Calculated properties

Calculations on Pd8Au2Ge in C2/m with r²SCAN (remark: metallic, and in good metals electrons carry most of the heat) yield a bulk/shear modulus ratio of 4.61, a longitudinal sound velocity of 4.07 km/s, a transverse speed of sound of 1.67 km/s, an average speed of sound of 1.89 km/s, a Debye temperature of 226 K and a κ$_{min}$ of 0.67 W/(m K).
Calculations on trigonal InAlRuO$_6$ in P$\bar{3}$1c, #163 with r²SCAN (remark: metallic, and in good metals electrons carry most of the heat) yield a bulk/shear modulus ratio of 2.17, a longitudinal sound velocity of 7.13 km/s, a transverse speed of sound of 3.81 km/s, an average speed of sound of 4.26 km/s, a Debye temperature of 573 K and a κ$_{min}$ of 1.7 W/(m K).
Calculations on rhombohedral SrIrCuGa in R3m, #160 with r²SCAN (remark: metallic, and in good metals electrons carry most of the heat) yield a bulk/shear modulus ratio of 2.77, a longitudinal sound velocity of 3.74 km/s, a transverse speed of sound of 1.85 km/s, an average speed of sound of 2.07 km/s, a Debye temperature of 222 K and a κ$_{min}$ of 0.54 W/(m K).
With r²SCAN, we obtain for MgPd2Al9 in I41/amd (remark: metallic, and in good metals electrons carry most of the heat) a bulk/shear modulus ratio of 2.83, a longitudinal sound velocity of 6.00 km/s, a transverse speed of sound of 2.94 km/s, an average speed of sound of 3.31 km/s, a Debye temperature of 384 K and a κ$_{min}$ of 1.0 W/(m K).
With r²SCAN, we obtain for monoclinic Gd$_3$SbO$_3$ in C2/m, #12 a bulk/shear modulus ratio of 2.24, a longitudinal sound velocity of 4.52 km/s, a transverse speed of sound of 2.39 km/s, an average speed of sound of 2.68 km/s, a Debye temperature of 297 K and a κ$_{min}$ of 0.72 W/(m K).
Calculations on monoclinic CaMg$_9$Ag$_3$ in C2/m, #12 with r²SCAN (remark: metallic, and in good metals electrons carry most of the heat) yield a bulk/shear modulus ratio of 2.15, a longitudinal sound velocity of 4.76 km/s, a transverse speed of sound of 2.55 km/s, an average speed of sound of 2.85 km/s, a Debye temperature of 304 K and a κ$_{min}$ of 0.71 W/(m K).
With r²SCAN, we obtain for orthorhombic BaAgIn$_2$ in Cmcm, #63 (remark: metallic, and in good metals electrons carry most of the heat) a bulk/shear modulus ratio of 2.51, a longitudinal sound velocity of 2.99 km/s, a transverse speed of sound of 1.52 km/s, an average speed of sound of 1.71 km/s, a Debye temperature of 165 K and a κ$_{min}$ of 0.35 W/(m K).
With r²SCAN, we obtain for Ag3MnS4 in I-42m (remark: metallic, and in good metals electrons carry most of the heat) a bulk/shear modulus ratio of 6.89, a longitudinal sound velocity of 3.89 km/s, a transverse speed of sound of 1.36 km/s, an average speed of sound of 1.54 km/s, a Debye temperature of 165 K and a κ$_{min}$ of 0.47 W/(m K).
Calculations on hexagonal Zr$_5$Sb$_3$S in P6$_3$/mcm, #193 with r²SCAN (remark: metallic, and in good metals electrons carry most of the heat) yield a bulk/shear modulus ratio of 2.12, a longitudinal sound velocity of 5.16 km/s, a transverse speed of sound of 2.78 km/s, an average speed of sound of 3.10 km/s, a Debye temperature of 334 K and a κ$_{min}$ of 0.78 W/(m K).
With r²SCAN, we obtain for tetragonal MoNi$_5$Zn$_4$ in P4/mmm, #123 (remark: metallic, and in good metals electrons carry most of the heat) a bulk/shear modulus ratio of 2.21, a longitudinal sound velocity of 5.70 km/s, a transverse speed of sound of 3.03 km/s, an average speed of sound of 3.38 km/s, a Debye temperature of 442 K and a κ$_{min}$ of 1.3 W/(m K).
With r2SCAN+rVV10, we obtain for monoclinic Sb$_3$Se$_4$ in C2/m, #12 (remark: metallic, and in good metals electrons carry most of the heat) a bulk/shear modulus ratio of 4.01, a longitudinal sound velocity of 2.95 km/s, a transverse speed of sound of 1.28 km/s, an average speed of sound of 1.44 km/s, a Debye temperature of 140 K and a κ$_{min}$ of 0.32 W/(m K).
With r²SCAN, we obtain for Y3Ti2Al9 in Immm (remark: metallic, and in good metals electrons carry most of the heat) a bulk/shear modulus ratio of 1.44, a longitudinal sound velocity of 6.78 km/s, a transverse speed of sound of 4.07 km/s, an average speed of sound of 4.51 km/s, a Debye temperature of 497 K and a κ$_{min}$ of 1.1 W/(m K).
Calculations on Ag2SiSe3 in Cmc21 with r2SCAN+rVV10 yield a bulk/shear modulus ratio of 3.86, a longitudinal sound velocity of 3.39 km/s, a transverse speed of sound of 1.49 km/s, an average speed of sound of 1.68 km/s, a Debye temperature of 173 K and a κ$_{min}$ of 0.42 W/(m K).
With r²SCAN, we obtain for LaIr3 in R-3m (remark: metallic, and in good metals electrons carry most of the heat) a bulk/shear modulus ratio of 4.40, a longitudinal sound velocity of 4.01 km/s, a transverse speed of sound of 1.67 km/s, an average speed of sound of 1.89 km/s, a Debye temperature of 213 K and a κ$_{min}$ of 0.58 W/(m K).
With r²SCAN, we obtain for orthorhombic LaYSc$_4$ in Cmcm, #63 (remark: metallic, and in good metals electrons carry most of the heat) a bulk/shear modulus ratio of 1.43, a longitudinal sound velocity of 4.58 km/s, a transverse speed of sound of 2.75 km/s, an average speed of sound of 3.05 km/s, a Debye temperature of 299 K and a κ$_{min}$ of 0.61 W/(m K).
Calculations on AgAu2Zn3 in Cmmm with r²SCAN (remark: metallic, and in good metals electrons carry most of the heat) yield a bulk/shear modulus ratio of 5.30, a longitudinal sound velocity of 3.52 km/s, a transverse speed of sound of 1.37 km/s, an average speed of sound of 1.55 km/s, a Debye temperature of 185 K and a κ$_{min}$ of 0.56 W/(m K).